Computed values

We ran r²SCAN on Pd3Se2 (R32) and found that its Δa/a (%) per 1% ΔV/V is 0.31 and its axial strain εc (%) at a volume strain of 1% is 0.39.
We ran r²SCAN+rVV10 on Cs2KLuAs2 (Ibam) and found that its electron effective mass me* along the c direction is 0.29 m₀, its electron effective mass along a is 0.31 m₀ and its conduction-band effective mass along b is 0.39 m₀.
When GaIr2Mn2SiTi2 (P-4m2, tetragonal) is calculated with r²SCAN, the volume per atom is 13.2 Å³ per atom.
We ran rigid-ion Morse (force field) on LiNbO3-type MgTiO3 (R3c) (+2% biaxial strain in the (0001) plane, other dimensions held) and found that its elastic strain energy is 11.45 meV per atom and its average in-plane stress (tensile positive) is 8.513 GPa.
When BeCsF6Hg (C2, monoclinic) is calculated with HSE06, the largest unsigned sphere-projected magnetic moment among mercury sites is 0.33 Bohr magnetons and the largest unsigned sphere-projected magnetic moment among fluorine sites is 0.17 Bohr magnetons.
When ordered AgAlTe1.5Se0.5 (C2, monoclinic) is calculated with strained cells' levels (r²SCAN, without spin-orbit coupling), the CBM deformation potential E_def is 5.1 eV.
When CuLa2Ni3Sb4 (P-4m2, tetragonal) is calculated with r²SCAN, the La 5d PDOS at EF (states/eV/La atom) is 0.28, the La 4f PDOS at EF (states/eV/La atom) is 0.082, the Ni 3d PDOS at EF (states/eV/Ni atom) is 0.39, the Cu 3d PDOS at EF (states/eV/Cu atom) is 0.077, the Sb 5s PDOS at EF (states/eV/Sb atom) is 0.021 and the Sb 5p PDOS at EF (states/eV/Sb atom) is 0.22.
We ran r²SCAN+rVV10 on Bi2Co (C2/m, monoclinic) and found that its volume per atom is 23.8 Å³ per atom.
We ran r²SCAN+rVV10 and r²SCAN on Se2TlTm (R-3m, rhombohedral) and found that its average LO phonon energy is 20 meV.
When Br2F4HgRu (C2/m, monoclinic) is calculated with r²SCAN+rVV10, the electron DOS effective mass is 20 m₀, the effective conduction band density of states (300 K) is 2.3e+21 cm⁻³, the energy difference from the first conduction band to the next with the same spin is 0.29 eV, the mh* is 10 m₀, the density of states effective mass of holes is 12 m₀ and the VB effective density of states at 300 K is 1e+21 cm⁻³.
When the (102) surface plane of ordered CuIn0.5Al0.5S2 (I-4, tetragonal) (top layer Cu2InAlS3, then S, from the bulk band edges) is calculated with HSE06, the surface electron affinity is 4.05 eV.
When La2CuRuO6 (P-1) is calculated with r²SCAN+U, the E_hull is 34 meV per atom and the crystal density is 7.15 g/cm3.
We ran PBEsol on ordered Ta0.5Nb1.5AsN (Cm, monoclinic) (under an applied pressure of 3 GPa) and found that its volume per atom is 13.6 Å³ per atom.
We ran r²SCAN on NiTi2W (P4/mmm, tetragonal) and found that its distance between the nearest titanium and nickel atoms is 2.66 angstrom and its distance between the nearest titanium and tungsten atoms is 2.69 angstrom.
We ran r²SCAN on Ga2NiRh3 (P4/mmm, tetragonal) and found that its 400–700 nm absorption cross section per volume of a sphere in water in the small-particle limit is 13 μm²/μm³ and its 700–1350 nm absorption cross section per volume of a sphere in water in the small-particle limit is 4.1 μm²/μm³.
When B-ditantalum pentoxide (C2/c, monoclinic) is calculated with r²SCAN, the single-axis rms displacement u_rms (Ta, 298 K) is 0.059 angstrom and the single-axis rms displacement u_rms (O, 298 K) is 0.077 angstrom.
We ran r²SCAN on AuCa2Ni (Amm2, orthorhombic) and found that its hyperbolic window width is 0.00 eV and its interband ε2 averaged over 800–2500 nm is 24.
We ran r²SCAN on GaPdSc2 (P4/mmm, tetragonal) and found that its heat of formation is -0.79 eV per atom.
When SnV2WO8 (Cmmm) is calculated with r²SCAN+U, the heat of formation is -2.25 eV per atom.
When CoSb2Ti4 (I4/mcm, tetragonal) is calculated with r²SCAN, the total DOS at the Fermi energy calculated with SOC is 0.46 per eV per atom.
When InTe2Y (R3m, rhombohedral) is calculated with r²SCAN+rVV10, the shear modulus G is 18.5 GPa, the Young's modulus (Y) is 46.8 GPa, the Poisson's ratio (μ) is 0.27, the crystal density is 5.66 g/cm3, the modulus of hydrostatic compression is 33.1 GPa and the universal anisotropy factor AU is 0.15.
When ordered Rb0.5K0.5FeS2 (C2, monoclinic) is calculated with r²SCAN+rVV10, the E_hull is 3 meV per atom, the atomization energy per atom is 4.03 eV per atom and the crystal density is 3.01 g/cm3.
We ran r²SCAN, of the electrons alone, at long wavelengths on MgHfO3 (magnesium hafnate) (R-3, rhombohedral) and found that its Δn is 0.136 and its index of refraction (n) is 1.926.
We ran r²SCAN on Pt5Cu2 (C2/c) and found that its computed band-gap energy is 0.00 eV.
We ran r²SCAN+rVV10 on NaLiPaCl6 (P-31c) and found that its mean Na Bader volume is 9.4 Å^3, its mean Li Bader volume is 3.7 Å^3, its mean Pa Bader volume is 19.5 Å^3 and its mean Cl Bader volume is 32.9 Å^3.
We ran r²SCAN+rVV10 on Br12CdGe5 (C2/m, monoclinic) and found that its E_hull is 15 meV per atom, its atomization energy per atom is 2.82 eV per atom and its crystal density is 4.55 g/cm3.
We ran r²SCAN+rVV10 on PdSiSe3 (C2/m) (at 600 K) and found that its frequency below which phonons contribute 50% of κL is 57 cm⁻¹ and its frequency below which phonons contribute 90% of κL is 127 cm⁻¹.
When GeHgK2Se4 (I-42m, tetragonal) is calculated with PBEsol, the B0 is 23 GPa.
We ran r²SCAN on MgIrF6 (P312) and found that its single-crystal elastic constant C11 is 101 GPa, its single-crystal elastic constant C12 is 46.5 GPa, its single-crystal elastic constant C13 is 56.2 GPa, its single-crystal elastic constant C33 is 125 GPa, its single-crystal elastic constant C44 is 50.8 GPa and its single-crystal elastic constant C15 is 2.5 GPa.
We ran r²SCAN on AlCuHfPd (F-43m, cubic) and found that its Al 3p orbital occupancy per atom is 2.6 and its aluminum 3p band centre (filled states only, Fermi level at zero) is -3.20 eV.
We ran r²SCAN on Ca3Si4Y (Pmm2, orthorhombic) and found that its principal plasma energy ratio ħω_p,mid/ħω_p,max is 0.49, its solar-weighted absorptance of a planar surface is 59 %, its daylight transmittance at a film thickness of 10 nm is 35 %, its −Re(ε)/Im(ε) at a wavelength of 300 nm is 0.08, its R(300 nm) is 45 % and its polarization-dependent reflectance difference (300 nm) is 16 points.
When HS2Ta (P6_3/mmc, hexagonal) is calculated with r²SCAN+rVV10, the crystal density is 6.70 g/cm3, the decomposition energy (negative if stable) is -103 meV per atom and the atomization energy per atom is 5.22 eV per atom.